crystal  space group  theory  remark  semi-local surface gap normalised to the bulk value, E<sub>g</sub>,surf/E<sub>g</sub>,bulk [%]
ilmenite CdTiO<sub>3</sub>  R-3, rhombohedral  derived from a search for surface states (r2SCAN)  may differ on a face or cut of like energy  99